When Li4Ba2SrP4 (Immm) is calculated with r2SCAN shifted to the HSE06 gap, the computed optical absorption onset relative to Eg is 0.69 eV, the threshold energy for direct absorption of 10 per micrometer is 2.93 eV, the optical absorption coefficient for vertical transitions at a wavelength of 589 nm is 5.1 per μm and the limiting efficiency of a 0.5-micrometre-thick solar cell based on the direct absorption spectrum is 17.9 %.

We ran r2SCAN on Pa2LuO6 (#71) and found that its theoretical density is 10.42 g cm⁻³, its decomposition energy (negative if stable) is -2 meV/atom, its E_coh is 7.69 eV per atom and its total density of states (TDOS) at EF is 0.31 per eV per atom.